r²SCAN+rVV10 with HSE06 band edges gives a S_Hg center in cubic Hg3MgS4 (P-43m, no. 215) a transition level above valence band (+3/+2) of 0.09 eV, a transition level below conduction band (+3/+2) of 1.28 eV, a transition level above valence band (+2/+1) of 0.39 eV, a transition level below conduction band (+2/+1) of 0.98 eV, a transition level above valence band (+1/0) of 0.70 eV and a transition level below conduction band (+1/0) of 0.67 eV. HSE predicts that a N_C-Be_C pair in diamond (carbon) has a transition level above valence band (+1/0) of 0.19 eV, a transition level below conduction band (+1/0) of 5.12 eV, a transition level above valence band (0/-1) of 1.26 eV and a transition level below conduction band (0/-1) of 4.04 eV. r²SCAN with HSE06 band edges predicts that O on P's site in Ba3Si4P6 (P21/m) (site 4f at 0.29 0.0 0.18) has a transition level above valence band (+1/0) of 1.07 eV and a transition level below conduction band (+1/0) of 0.01 eV. r²SCAN+rVV10 with HSE06 band edges predicts that O vacancy in ScOCl (Pmmn) has a transition level above valence band (+2/+1) of 2.75 eV, a transition level below conduction band (+2/+1) of 3.25 eV, a transition level above valence band (+1/0) of 3.73 eV, a transition level below conduction band (+1/0) of 2.27 eV, a transition level above valence band (0/-1) of 5.36 eV and a transition level below conduction band (0/-1) of 0.64 eV. HSE gives interstitial Se in beta-GeSe2 (P21/c) a transition level above valence band (+2/0) of 0.28 eV and a transition level below conduction band (+2/0) of 2.23 eV. r²SCAN predicts that a vacancy of O next to a vacancy of O in ZrSiO4 (I41/amd) has a transition level above valence band (+4/+1) of 2.47 eV, a transition level above valence band (+1/0) of 3.09 eV, a transition level above valence band (0/-2) of 4.99 eV and a transition level above valence band (-2/-3) of 5.29 eV. DD-RSH-CAM predicts that Li on Cd's site in CdZn3Se4 (P-4m2) (remark: further charges may be stable) has a transition level above valence band (+1/-1) of 0.13 eV and a transition level below conduction band (+1/-1) of 2.57 eV. HSE gives a V_Ba center in monoclinic dibarium titanate (Wyckoff position 4e at (0.31, 0.16, 0.07)) (remark: further charges may be stable) a transition level above valence band (+2/+1) of 0.58 eV, a transition level below conduction band (+2/+1) of 5.18 eV, a transition level above valence band (+1/0) of 0.91 eV, a transition level below conduction band (+1/0) of 4.85 eV, a transition level above valence band (0/-2) of 1.14 eV and a transition level below conduction band (0/-2) of 4.62 eV. PBE0 gives a V_In-Li_Zn pair in monoclinic indium gallium zinc oxide (P2/m, no. 10) (chemically ordered alloy) (remark: Li_Zn–v_In(0) can rearrange into a lower defect; the host may rearrange around Li_Zn–v_In(0); the host may rearrange around Li_Zn–v_In(-1); Li_Zn–v_In can rearrange into a lower defect) a transition level above valence band (0/-1) of 1.38 eV. r²SCAN with HSE06 band edges gives F on S's site in RbAg3S2 (C2/m) (site 4i at 0.2 0 0.7) a transition level above valence band (+1/-1) of 0.62 eV and a transition level below conduction band (+1/-1) of 0.53 eV. r²SCAN+rVV10 with HSE06 band edges predicts that Se vacancy in WMoSe4 (Cmm2) (site 4e at 0 0.12 0.33) has a transition level above valence band (0/-1) of 0.93 eV and a transition level below conduction band (0/-1) of 0.57 eV. DD-RSH-CAM predicts that Mg on Ga's site in Ga4AsP3 (P-43m) has a transition level above valence band (0/-1) of 0.05 eV and a transition level below conduction band (0/-1) of 1.91 eV. r²SCAN with HSE06 band edges gives a Tm_Y center in orthorhombic yttrium sesquisulfide (Pnma, no. 62) (Wyckoff 4c, x = 0.01, y = 0.25, z = 0.19) (remark: 4f levels left out) a transition level above valence band (+1/0) of 0.03 eV and a transition level below conduction band (+1/0) of 1.42 eV. DD-RSH-CAM predicts that a Li_Mg center in rhombohedral Bi3LaMg3 (R-3, no. 148) has a transition level above valence band (0/-1) of 0.01 eV and a transition level below conduction band (0/-1) of 0.92 eV. r²SCAN with HSE06 band edges predicts that a vanadium substitutional on Cu in tetragonal AgCdCuS4Si (I-4, no. 82) has a transition level above valence band (+2/+1) of 0.65 eV, a transition level below conduction band (+2/+1) of 1.46 eV, a transition level above valence band (+1/0) of 2.09 eV and a transition level below conduction band (+1/0) of 0.03 eV. r²SCAN with HSE06 band edges predicts that a Li_i center in ilmenite-type LN (R-3, no. 148) (remark: further charges may be stable) has a transition level above valence band (+1/0) of 4.59 eV and a transition level below conduction band (+1/0) of 0.91 eV. r²SCAN with HSE06 band edges gives a P_i center in monoclinic Al2InP3 (Cc, no. 9) (remark: further charges may be stable) a transition level above valence band (+3/+1) of 0.04 eV, a transition level below conduction band (+3/+1) of 2.28 eV, a transition level above valence band (+1/0) of 1.09 eV, a transition level below conduction band (+1/0) of 1.23 eV, a transition level above valence band (0/-1) of 1.29 eV and a transition level below conduction band (0/-1) of 1.03 eV. HSE predicts that interstitial N in amorphous Sc2O3 (mean over sites) (remark: this method failed its lab check; a learned potential made the glass) has a transition level above valence band (-2/-3) of 2.66 eV, a transition level below conduction band (-2/-3) of 2.81 eV, a transition level above valence band (+1/-1) of 2.58 eV, a transition level below conduction band (+1/-1) of 2.88 eV, a transition level above valence band (-1/-3) of 3.00 eV and a transition level below conduction band (-1/-3) of 2.47 eV. DD-RSH-CAM predicts that S on Al's site in Al5As3S3 (Pmm2) (site 1a at 0 0 0) has a transition level above valence band (+2/+1) of 0.32 eV, a transition level below conduction band (+2/+1) of 2.35 eV, a transition level above valence band (+1/0) of 0.92 eV, a transition level below conduction band (+1/0) of 1.75 eV, a transition level above valence band (0/-1) of 1.51 eV and a transition level below conduction band (0/-1) of 1.16 eV. HSE predicts that Al on Ge's site in Mg2Ge3O8 (C2/m) (site 2a at 0 0 0) (remark: further charges may be stable) has a transition level above valence band (0/-1) of 0.90 eV and a transition level below conduction band (0/-1) of 4.41 eV. r²SCAN+rVV10 with HSE06 band edges gives a C_As center in rhombohedral AsLaSeSr (R3m, no. 160) a transition level above valence band (0/-1) of 0.68 eV and a transition level below conduction band (0/-1) of 0.68 eV. r²SCAN with HSE06 band edges gives a K_Ga center in zinc-blende gallium(III) arsenide (remark: further charges may be stable) a transition level above valence band (0/-1) of 0.54 eV, a transition level below conduction band (0/-1) of 0.81 eV, a transition level above valence band (-1/-2) of 0.78 eV and a transition level below conduction band (-1/-2) of 0.58 eV. r²SCAN gives a V_Be center in bromellite (beryllia) a transition level above valence band (+1/0) of 0.47 eV, a transition level above valence band (0/-1) of 1.11 eV and a transition level above valence band (-1/-2) of 1.85 eV. HSE gives a F_C-As_Si pair in 4H-carborundum (P6_3mc, no. 186) (remark: at or just beyond a band edge in HSE06) a transition level above valence band (+3/+2) of -0.10 eV, a transition level below conduction band (+3/+2) of 3.24 eV, a transition level above valence band (0/-1) of 3.24 eV and a transition level below conduction band (0/-1) of -0.10 eV.